Formula & Symmetry & Functional & Remark & Result \\
\hline
VTaO4 & P-4m2 & DFT-PBEsol & another spin order may be lower & magnetic moment 1.99 μB per formula unit \\
CoSbS$_{3}$ & R$\bar{3}$ & DFT-r2SCAN & - & total magnetic moment 0.00 μB per formula unit \\
LiCoNi & P$\bar{3}$m1 & DFT-r2SCAN & the magnetic order is undecided & net moment 0.00 μB/formula unit \\
CuTeCl$_{5}$ & P4/n & r2SCAN+U+rVV10 & - & magnetic moment 0.00 μB per formula unit \\
CrTi$_{3}$S$_{6}$ & R$\bar{3}$ & DFT-r2SCAN & - & total magnetic moment 0.00 μB per formula unit \\
AcMg$_{3}$Zn$_{2}$ & P6/mmm & DFT-r2SCAN & - & magnetic moment 0.00 μB/formula unit \\
KMo3O9 & Cm & r2SCAN+rVV10 & - & magnetic moment 0.00 μB per formula unit \\
Na2LaAuO3 & P4/mmm & r2SCAN+rVV10 & - & net moment 0.00 μB/formula unit \\
Co$_{4}$AlP$_{3}$ & Pmc2$_{1}$ & DFT-r2SCAN & - & total spin moment 0.00 μB/formula unit \\
LaPdCu & Pnma & DFT-r2SCAN & - & total spin moment 0.00 μB/formula unit \\
Mn$_{2}$(PO$_{4}$)(P$_{2}$O$_{7}$) & P$\bar{1}$ & r2SCAN+U & - & total magnetic moment 7.00 μB per formula unit \\
RuWO5 & I4mm & DFT-PBEsol & another spin order may be lower & magnetic moment per formula unit 0.90 μB \\
YCrF$_{6}$ & Fm$\bar{3}$m & r2SCAN+U & - & total magnetic moment 0.00 μB per formula unit \\
TiV6Mo5 & Cmmm & DFT-r2SCAN & - & net moment 1.6 μB/formula unit \\
MgFe$_{2}$CrO$_{6}$ & Pna2$_{1}$ & DFT-r2SCAN & - & total magnetic moment 0.00 μB/formula unit \\
Nb$_{5}$MoSb$_{2}$ & I4/mcm & DFT-r2SCAN & - & net moment per formula unit 0.00 μB \\